Computed values

1. TiMoTe3F (P3m1, #156): r²SCAN+rVV10 mean phonon frequency ⟨ω⟩ for Ti atoms 200 cm-1, mean phonon frequency ⟨ω⟩ for Mo atoms 211 cm-1, mean phonon frequency ⟨ω⟩ for Te atoms 132 cm-1, mean phonon frequency ⟨ω⟩ for F atoms 183 cm-1